- monoclinic Tl$_{2}$NpCl$_{6}$ [P2$_{1}$/c, #14]: r²SCAN+rVV10 calculated least direct gap 1.79 eV, calculated band gap with spin-orbit coupling 1.62 eV
- tetragonal Al$_{2}$CS [P$\bar{4}$m2, #115], +4.5% shear strain between [001] and [110]: PBEsol on HSE06 bands+SOC electron mobility at 300 K (mean over directions) 778.8 cm²/(V s), hole mobility at 300 K (mean over directions) 157.9 cm²/(V s)
- NbBe3 [R-3m]: r²SCAN absorption of a small sphere in water (400 to 700 nm) 12 μm²/μm³, absorption of a small sphere in water (700 to 1350 nm) 4.4 μm²/μm³
- monoclinic FeSbS [P2$_{1}$/c, #14], conduction-band electrons: r²SCAN+SOC (remark: The undoped crystal's own electrons and holes change the coefficient by 10 μV/K or more up to 10¹⁸ per cm³ at 600 K and up to 10²⁰ at 900 K, and the second set's often at heavier doping and lower temperature too. Those values hang on the gap, and on giving electrons and holes the same relaxation time. r2SCAN usually makes a gap too narrow) Seebeck coefficient at 300 K (doping 1e+18 per cm³) -760 μV/K, Seebeck coefficient at 300 K (doping 1e+19 per cm³) -562 μV/K, Seebeck coefficient at 300 K (doping 1e+20 per cm³) -365 μV/K, Seebeck coefficient at 300 K (doping 1e+21 per cm³) -180 μV/K
- hexagonal CsXe$_{34}$I [P$\bar{6}$m2, #187], (0001)-oriented surface: r²SCAN+rVV10 surface energy 0.12 J/m2
- MnAgAu6 [Amm2]: r²SCAN states at the Fermi level per eV per atom of its element (Mn 3d) 0.30, states at the Fermi level per eV per atom of its element (Ag 4d) 0.051, states at the Fermi level per eV per atom of its element (Au 5d) 0.089
- tetragonal Pd$_{4}$Cd$_{3}$Al [I4/mmm, #139]: PBEsol (remark: without LO-TO splitting) top optical phonon 244 cm-1
- tetragonal HfZrIn [P4/nmm, #129]: r²SCAN lowest optical phonon at the zone centre (negative if imaginary) 72.49 cm⁻¹
- rhombohedral Ni$_{2}$PdTiO$_{6}$ [R3, #146]: r²SCAN+U bulk over shear modulus 2.29, longitudinal sound speed 7.44 km/s, transverse sound speed 3.91 km/s, mean sound speed 4.37 km/s, Debye temperature 601 K, minimum lattice thermal conductivity 1.8 W/(m K)
- LaMgRhIn3 [Pmma]: r²SCAN permittivity at 633 nm (ε1) -1.9, permittivity at 633 nm (ε2) 31
- monoclinic TiSbS$_{4}$ [C2/m, #12]: r²SCAN+rVV10 field gradient Vzz (Ti) -1.26 ×10²¹ V/m², field gradient's asymmetry (Ti) 0.20, quadrupole coupling size (Ti) 7.54 MHz, highest NQR line (Ti) 1.61 MHz, field gradient Vzz (Sb) 2.96 ×10²¹ V/m², field gradient's asymmetry (Sb) 0.87
- monoclinic Sr$_{2}$Fe(PO$_{4}$)$_{3}$ [C2/c, #15]: HSE06 sizes of the largest moments within atomic spheres (Fe) 4.08 μB, sizes of the largest moments within atomic spheres (O) 0.41 μB
- YBi2S4Cl [C2/m]: r²SCAN shifted to the HSE06 gap+SOC calculated onset above band gap 0.41 eV, onset of direct absorption at 10 per μm 2.72 eV, direct absorption at 589 nm 0.00 per μm, efficiency of an ideal solar cell 0.5 μm thick by direct absorption 12.4 %
- tetragonal Ti$_{5}$Te$_{4}$ (100) on a cuprite Cu$_{2}$O (110) substrate: r²SCAN+rVV10 with HSE06 band edges (remark: this method failed a lab check: a barrier's change between two metals on one substrate) electron barrier 0.525 eV, hole barrier 1.43 eV
- Al$_{2}$O$_{3}$/crystalline Mg$_{3}$Zr interface, with 7 interfacial O atoms per nm²: r²SCAN with HSE06 band edges (remark: a learned potential made the glass; doubtful) hole barrier 5.201 eV
- Ti6C5 [C2/m]: r²SCAN energy of formation -0.98 eV/atom
- Rb2AgU3Se8 [Cm]: r²SCAN+rVV10 site moments (Ag) -0.03 μB
- rock-salt scandium(III) nitride, at 300 K: r²SCAN frequency below which heat is carried (50%) 171 cm-1, frequency below which heat is carried (90%) 376 cm-1
- Ti3Ga2Al [Cmmm], (010) surface, ending in TiGa over TiAl: r²SCAN surface energy 1.55 J/m2
- tetragonal niobium(V) fluoride (NbF$_{5}$) [P4/n, #85], at 3 GPa: HSE06+D3 lattice constant a 6.047 Å, lattice constant c 4.142 Å, density 4.119 g/cm³, mean distance to the nearest neighbour 1.854 Å, shortest distance from F to its first shell of neighbours 1.848 Å, longest distance from F to its first shell of neighbours 1.880 Å; vs experiment: NbF5 (monoclinic, C2/m) at ambient pressure: density = 3.54 g/cm³ (calculated from X-ray cell)
- tetragonal Zr$_{2}$Pd$_{2}$AlSb [I$\bar{4}$2d, #122], conduction-band electrons: r²SCAN+SOC (remark: The undoped crystal's own electrons and holes change the coefficient by 10 μV/K or more up to 10¹⁸ per cm³ at 600 K and up to 10¹⁹ at 900 K, and the second set's often at heavier doping and lower temperature too. Those values hang on the gap, and on giving electrons and holes the same relaxation time. HSE06 gives these bands a gap of 0.79 eV) Seebeck coefficient at 300 K (doping 1e+18 per cm³) -548 μV/K, Seebeck coefficient at 300 K (doping 1e+19 per cm³) -354 μV/K, Seebeck coefficient at 300 K (doping 1e+20 per cm³) -179 μV/K, Seebeck coefficient at 300 K (doping 1e+21 per cm³) -47 μV/K
- Mo2Se3S [P3m1], self-trapped electron: r²SCAN+rVV10 (remark: no self-trapped carrier was found) trapping energy 0.00 eV
- Ta$_{0.8}$Mg$_{0.2}$O$_{2.2}$ gate dielectric on GaN: dielectric-dependent PBE0 (remark: a learned potential made the glass) calculated insulator gap 5.910 eV
- orthorhombic Sr$_{2}$IrGe [Amm2, #38]: r²SCAN bulk modulus 47 GPa
- orthorhombic AcMg$_{2}$Pt [Cmcm, #63]: r²SCAN interband ε2 (0.5 eV) 66, interband ε2 (0.75 eV) 50, interband ε2 (1 eV) 35, interband ε2 (1.25 eV) 24, interband ε2 (1.5 eV) 21, interband ε2 (2 eV) 19
- orthorhombic Rb$_{2}$Pt$_{3}$Se$_{4}$ [Fmmm, #69]: PET-OMat-S (machine-learned potential) elastic Debye temperature 96.67 K
- orthorhombic magnesium tetraboride (MgB$_{4}$) [Pnma, #62]: r²SCAN calculated least direct gap 0.87 eV
- Mo4V5CrCo2 [C2/m]: LDA density of states within about 0.4 eV of the Fermi level 1.359 states/eV per atom
- monoclinic Tl$_{5}$BiTe$_{4}$ [C2/m, #12]: HSE06 calculated band gap 0.67 eV
- orthorhombic K$_{2}$HBr [Pnma, #62]: r²SCAN+rVV10 shifted to the HSE06 gap onset of direct absorption at 1 per μm 4.94 eV, calculated onset above band gap 0.26 eV, onset of direct absorption at 10 per μm 5.36 eV, direct absorption at 589 nm 0.00 per μm, efficiency of an ideal solar cell 0.5 μm thick by direct absorption 0.0 %
- hexagonal Y$_{3}$RhAu$_{2}$In$_{3}$ [P$\bar{6}$2m, #189]: PBEsol+SOC resistivity at 300 K (a) 91 μΩ cm, resistivity at 300 K (c) 33 μΩ cm
- monoclinic VOBrCl [C2, #5]: HSE06 sizes of the largest moments within atomic spheres (V) 0.74 μB, sizes of the largest moments within atomic spheres (O) 0.12 μB